Crystal & Symmetry & System & Functional & ω at 50% κ$_{ph}$ accumulation (100 nm grains) [1/cm] & ω at 90% κ$_{ph}$ accumulation (100 nm grains) [1/cm] \\
\hline
Ba3Sr2Si2N6 & C2/c & at 600 K & r²SCAN & 55 & 383 \\
CdZnO2 & P-4m2 & at 300 K & r²SCAN & 78 & 164 \\
Y$_2$Be$_2$SiO$_7$ & P$\bar{4}$2$_1$m & at 600 K & r²SCAN & 91 & 427 \\
KSi$_2$N$_3$ & Cmc2$_1$ & at 600 K & r²SCAN & 172 & 533 \\
Ba6IrP2Br3 & C2/m & at 300 K & r2SCAN+rVV10 & 43 & 92 \\
AgSbS2 & Pnma & at 300 K & r2SCAN+rVV10 & 33 & 163 \\
γ-manganese(IV) oxide & C2/m & at 600 K & r2SCAN+U & 166 & 343 \\
BaRu$_2$O$_6$ & P$\bar{3}$1m & at 600 K & r²SCAN & 81 & 289 \\